rhombohedral magnesium mercury zinc sulfide MgHg2ZnS4 (R3m); DFT (PBEsol); mean electron mass 0.08 m_e
Ag2SiS2Se (Imm2); DFT (r2SCAN); mean electron mass 0.18 m_e
monoclinic mercury palladium selenide HgPdSe2 (C2/m); r2SCAN+rVV10; mean electron mass 0.28 m_e
cubic hafnium dioxide (Fm-3m); r2SCAN, without spin-orbit coupling, over all directions; mean electron mass 0.91 m_e
monoclinic sodium calcium osmium oxide Na3Ca2OsO6 (C2/m); DFT (r2SCAN); mean electron mass 11.00 m_e
rhombohedral Mg4TeO7 (R3); DFT (PBEsol) (remark: doubtful); mean electron mass 1.86 m_e
rhombohedral AlGeTe3 (R-3), carriers: electrons; HSE06 with spin-orbit coupling where it matters, over all directions; mean electron mass 0.33 m_e
orthorhombic CaCoSi4O10 (Ccce); r2SCAN+U; mean electron mass 2.80 m_e
tetragonal copper titanium telluride Cu4TiTe4 (I-42m); DFT (r2SCAN); mean electron mass 1.00 m_e
tetragonal Cs4Ge3Br10 (I4/mmm); r2SCAN+rVV10; mean electron mass 0.23 m_e
monoclinic Ag(BF4)2 (C2/m); r2SCAN+rVV10; mean electron mass 40.00 m_e
monoclinic CsRbNa2BrCl3 (Cm); DFT (PBEsol); mean electron mass 0.40 m_e